Calculated properties

With PET-MAD, on structures that it relaxed and DFT didn't, we obtain for the (110) surface of Heusler Ni2MnSn (Fm-3m) (remark: on (110), with the saddle 1.41 eV below the gas) a dissociative adsorption barrier of gas-phase CO (MLIP, on MLIP-relaxed structures) of 0.00 eV.